Calculated properties

At the DFT (r2SCAN) level, orthorhombic Sr2Pt4Al5 in Fmmm shows a shear elastic modulus of 24.9 GPa, a modulus of elasticity of 67.8 GPa, a ν of 0.36, a ρ_calc of 7.89 g/cm3, an inverse volume compressibility of 74.9 GPa and an A^U of 2.1.

At the DFT (r2SCAN) level, tetragonal Nb14AlSn in P4/mmm shows a shear elastic modulus of 39.6 GPa, a modulus of elasticity of 110 GPa, a ν of 0.39, a ρ_calc of 8.28 g/cm3, an inverse volume compressibility of 168 GPa and an A^U of 0.40.

According to DFT (r2SCAN), tetragonal Y2Pt3AgGa4 in P-4m2 has a shear elastic modulus of 29.4 GPa, a modulus of elasticity of 82.0 GPa, a ν of 0.39, a ρ_calc of 10.2 g/cm3, an inverse volume compressibility of 127 GPa and an A^U of 0.32.

According to r²SCAN+rVV10, rhombohedral La8P3NTe4 in R-3m has a shear elastic modulus of 40.1 GPa, a modulus of elasticity of 101 GPa, a ν of 0.27, a ρ_calc of 6.15 g/cm3, an inverse volume compressibility of 71.8 GPa and an A^U of 1.2.